- orthorhombic YSnSi (Cmcm), spin-orbit: if heavy: the bands' velocities (r2SCAN, with PBEsol's spin-orbit correction) Drude plasma frequency from r2SCAN, SOC-corrected where applicable 5.15 eV